DFT results

Task: estimate the HSE06 hybrid DFT result for the yttrium 3d5/2 core state in gamma-YDS.
Answer: EB referred to the valence-band maximum (VBM) 153.56 eV